Calculated properties

We ran r²SCAN on Hf3CBi (#63) and found that its electrons per atom (filled shells, Bi 6p) is 3.6 and its band centre from the Fermi level (filled shells, Bi 6p) is -3.91 eV. We ran r²SCAN on ScIr2Al (#123) and found that its electrons per atom (filled shells, Sc 3d) is 1.9, its band centre from the Fermi level (filled shells, Sc 3d) is -3.43 eV, its electrons per atom (filled shells, Ir 5d) is 8.1, its band centre from the Fermi level (filled shells, Ir 5d) is -3.65 eV, its electrons per atom (filled shells, Al 3p) is 2.2 and its band centre from the Fermi level (filled shells, Al 3p) is -5.02 eV. When Y2CrB6 (#55) is calculated with r²SCAN, the electrons per atom (filled shells, Y 4d) is 2.0, the band centre from the Fermi level (filled shells, Y 4d) is -3.44 eV, the electrons per atom (filled shells, Cr 3d) is 4.9, the band centre from the Fermi level (filled shells, Cr 3d) is -2.15 eV, the electrons per atom (filled shells, B 2p) is 2.5 and the band centre from the Fermi level (filled shells, B 2p) is -3.72 eV. When Cs2S (#194) is calculated with r²SCAN+rVV10, the electrons per atom (filled shells, Cs 5p) is 5.9, the band centre from the valence band top (filled shells, Cs 5p) is -8.74 eV, the electrons per atom (filled shells, S 3p) is 5.4 and the band centre from the valence band top (filled shells, S 3p) is -0.53 eV. When Sc8IrPd2 (#12) is calculated with r²SCAN, the electrons per atom (filled shells, Sc 3d) is 1.8, the band centre from the Fermi level (filled shells, Sc 3d) is -1.49 eV, the electrons per atom (filled shells, Ir 5d) is 8.1, the band centre from the Fermi level (filled shells, Ir 5d) is -3.06 eV, the electrons per atom (filled shells, Pd 4d) is 9.2 and the band centre from the Fermi level (filled shells, Pd 4d) is -3.64 eV. We ran r²SCAN+U on Ba2LaFe2O7 (I4/mmm) and found that its electrons per atom (filled shells, Ba 5p) is 5.9, its band centre from the Fermi level (filled shells, Ba 5p) is -11.63 eV, its electrons per atom (filled shells, La 5d) is 1.1, its band centre from the Fermi level (filled shells, La 5d) is -3.50 eV, its electrons per atom (filled shells, La 4f) is 0.2 and its band centre from the Fermi level (filled shells, La 4f) is -2.56 eV. We ran r²SCAN+rVV10 on Ba6As2I3Cl (#12) and found that its electrons per atom (filled shells, Ba 5p) is 6.0, its band centre from the Fermi level (filled shells, Ba 5p) is -14.83 eV, its electrons per atom (filled shells, As 4s) is 1.8, its band centre from the Fermi level (filled shells, As 4s) is -10.16 eV, its electrons per atom (filled shells, As 4p) is 5.0 and its band centre from the Fermi level (filled shells, As 4p) is -2.27 eV. We ran r²SCAN on RbTa3O6(TeO3)2 (Pbcm) and found that its electrons per atom (filled shells, Te 5p) is 1.8, its band centre from the valence band top (filled shells, Te 5p) is -4.19 eV, its electrons per atom (filled shells, O 2p) is 4.9 and its band centre from the valence band top (filled shells, O 2p) is -2.47 eV. When Gd6NiCl10 (#2) is calculated with r²SCAN+rVV10, the electrons per atom (filled shells, Gd 5d) is 1.8, the band centre from the valence band top (filled shells, Gd 5d) is -3.04 eV, the electrons per atom (filled shells, Gd 4f) is 7.1, the band centre from the valence band top (filled shells, Gd 4f) is -5.92 eV, the electrons per atom (filled shells, Ni 3d) is 8.6 and the band centre from the valence band top (filled shells, Ni 3d) is -2.46 eV. We ran r²SCAN+rVV10 on C8H18Cl2Cu2S2 (#14) and found that its electrons per atom (filled shells, Cl 3p) is 5.7 and its band centre from the valence band top (filled shells, Cl 3p) is -3.16 eV. We ran r²SCAN+rVV10 on LiTl3Pu2S6 (#12) and found that its electrons per atom (filled shells, S 3p) is 4.5 and its band centre from the valence band top (filled shells, S 3p) is -2.11 eV. We ran r²SCAN+rVV10 on C16H8Ag2F6N2O4 (#15) and found that its electrons per atom (filled shells, Ag 4d) is 9.9, its band centre from the valence band top (filled shells, Ag 4d) is -1.51 eV, its electrons per atom (filled shells, C 2p) is 2.4, its band centre from the valence band top (filled shells, C 2p) is -5.59 eV, its electrons per atom (filled shells, O 2p) is 4.7 and its band centre from the valence band top (filled shells, O 2p) is -3.75 eV. When klebelsbergite (Sb4O4(SO4)(OH)2) is calculated with r²SCAN, the electrons per atom (filled shells, H 1s) is 0.3, the band centre from the valence band top (filled shells, H 1s) is -6.26 eV, the electrons per atom (filled shells, S 3p) is 1.2 and the band centre from the valence band top (filled shells, S 3p) is -6.62 eV. We ran r²SCAN on NaGa2VO6 (C2/c) and found that its electrons per atom (filled shells, O 2p) is 4.9 and its band centre from the valence band top (filled shells, O 2p) is -2.29 eV. When Sc4MgC2Sb (#187) is calculated with r²SCAN, the electrons per atom (filled shells, Sc 3d) is 1.8, the electrons per atom (filled shells, C 2p) is 3.5, the band centre from the Fermi level (filled shells, C 2p) is -2.30 eV, the electrons per atom (filled shells, Sb 5s) is 1.7, the band centre from the Fermi level (filled shells, Sb 5s) is -9.71 eV and the electrons per atom (filled shells, Sb 5p) is 3.6. We ran r²SCAN on Pd2SnSb (#187) and found that its electrons per atom (filled shells, Sb 5s) is 1.7, its band centre from the Fermi level (filled shells, Sb 5s) is -9.63 eV, its electrons per atom (filled shells, Sb 5p) is 3.3 and its band centre from the Fermi level (filled shells, Sb 5p) is -3.52 eV. When FrRb2At3 (#164) is calculated with r²SCAN+rVV10, the electrons per atom (filled shells, Rb 4p) is 6.0, the band centre from the valence band top (filled shells, Rb 4p) is -9.80 eV, the electrons per atom (filled shells, At 6p) is 5.7 and the band centre from the valence band top (filled shells, At 6p) is -0.45 eV. We ran r²SCAN+rVV10 on Cs2PaCl7 (#15) and found that its electrons per atom (filled shells, Cs 5p) is 6.0, its band centre from the valence band top (filled shells, Cs 5p) is -6.15 eV, its electrons per atom (filled shells, Pa 6d) is 2.5, its electrons per atom (filled shells, Pa 5f) is 1.5, its band centre from the valence band top (filled shells, Pa 5f) is -1.41 eV and its electrons per atom (filled shells, Cl 3p) is 5.4. When Y4Ni3Pd (#25) is calculated with r²SCAN, the electrons per atom (filled shells, Y 4d) is 2.1, the band centre from the Fermi level (filled shells, Y 4d) is -2.01 eV, the electrons per atom (filled shells, Ni 3d) is 8.9, the band centre from the Fermi level (filled shells, Ni 3d) is -1.72 eV, the electrons per atom (filled shells, Pd 4d) is 9.3 and the band centre from the Fermi level (filled shells, Pd 4d) is -3.71 eV. When Y3Sc2S7 (#8) is calculated with r²SCAN, the electrons per atom (filled shells, Y 4d) is 1.8, the electrons per atom (filled shells, Sc 3d) is 1.7, the electrons per atom (filled shells, S 3p) is 4.8 and the band centre from the Fermi level (filled shells, S 3p) is -4.38 eV. When Ti6In2CO (Fm-3m) is calculated with r²SCAN, the electrons per atom (filled shells, C 2p) is 3.4, the band centre from the Fermi level (filled shells, C 2p) is -3.96 eV, the electrons per atom (filled shells, O 2p) is 4.9 and the band centre from the Fermi level (filled shells, O 2p) is -7.75 eV. When La3Ni3Si (#12) is calculated with r²SCAN, the electrons per atom (filled shells, La 5d) is 2.3, the band centre from the Fermi level (filled shells, La 5d) is -1.96 eV, the electrons per atom (filled shells, La 4f) is 0.2, the band centre from the Fermi level (filled shells, La 4f) is -1.56 eV, the electrons per atom (filled shells, Ni 3d) is 8.9 and the band centre from the Fermi level (filled shells, Ni 3d) is -1.93 eV. When Sc2HfGaC (#123) is calculated with r²SCAN, the electrons per atom (filled shells, Sc 3d) is 1.8, the band centre from the Fermi level (filled shells, Sc 3d) is -2.33 eV, the electrons per atom (filled shells, Hf 5d) is 2.9, the band centre from the Fermi level (filled shells, Hf 5d) is -2.59 eV, the electrons per atom (filled shells, Ga 4s) is 1.2 and the band centre from the Fermi level (filled shells, Ga 4s) is -6.66 eV. We ran r²SCAN on RaReO4 (#88) and found that its electrons per atom (filled shells, Re 5d) is 4.1, its band centre from the valence band top (filled shells, Re 5d) is -6.66 eV, its electrons per atom (filled shells, O 2p) is 4.9 and its band centre from the valence band top (filled shells, O 2p) is -5.11 eV. We ran r²SCAN on Ce2FeIr3Si4 (#115) and found that its electrons per atom (filled shells, Ir 5d) is 8.0, its band centre from the Fermi level (filled shells, Ir 5d) is -3.77 eV, its electrons per atom (filled shells, Si 3p) is 2.8 and its band centre from the Fermi level (filled shells, Si 3p) is -4.07 eV. We ran r²SCAN on Fe6GaSi (P4/mmm) and found that its electrons per atom (filled shells, Fe 3d) is 6.8, its band centre from the Fermi level (filled shells, Fe 3d) is -2.83 eV, its electrons per atom (filled shells, Ga 4s) is 1.3, its band centre from the Fermi level (filled shells, Ga 4s) is -7.78 eV, its electrons per atom (filled shells, Ga 4p) is 2.7 and its band centre from the Fermi level (filled shells, Ga 4p) is -4.13 eV. We ran r²SCAN+rVV10 on C4H12F2Ga2N2O8P2 (#2) and found that its electrons per atom (filled shells, O 2p) is 5.0, its band centre from the valence band top (filled shells, O 2p) is -2.57 eV, its electrons per atom (filled shells, F 2p) is 5.6 and its band centre from the valence band top (filled shells, F 2p) is -2.24 eV. When CsZnAuS2 (#67) is calculated with r²SCAN+rVV10, the electrons per atom (filled shells, S 3p) is 5.1 and the band centre from the valence band top (filled shells, S 3p) is -2.98 eV. We ran r²SCAN on TaNb2Sn (#123) and found that its electrons per atom (filled shells, Sn 5p) is 2.8 and its band centre from the Fermi level (filled shells, Sn 5p) is -3.40 eV. When GdMoO5 (#14) is calculated with r²SCAN, the electrons per atom (filled shells, Gd 5d) is 1.1, the band centre from the valence band top (filled shells, Gd 5d) is -3.99 eV, the electrons per atom (filled shells, Gd 4f) is 7.1, the band centre from the valence band top (filled shells, Gd 4f) is -3.20 eV, the electrons per atom (filled shells, Mo 4d) is 3.4 and the band centre from the valence band top (filled shells, Mo 4d) is -5.14 eV. When RbCoF4 (P-1) is calculated with r²SCAN+U, the electrons per atom (filled shells, Rb 4p) is 6.0, the band centre from the valence band top (filled shells, Rb 4p) is -7.18 eV, the electrons per atom (filled shells, Co 3d) is 6.6, the band centre from the valence band top (filled shells, Co 3d) is -4.27 eV, the electrons per atom (filled shells, F 2p) is 5.7 and the band centre from the valence band top (filled shells, F 2p) is -2.12 eV. When NaFe2I2Br6 (#2) is calculated with r²SCAN+U+rVV10, the electrons per atom (filled shells, Fe 3d) is 6.0, the band centre from the valence band top (filled shells, Fe 3d) is -5.72 eV, the electrons per atom (filled shells, I 5p) is 5.1, the band centre from the valence band top (filled shells, I 5p) is -1.75 eV, the electrons per atom (filled shells, Br 4p) is 5.5 and the band centre from the valence band top (filled shells, Br 4p) is -1.75 eV.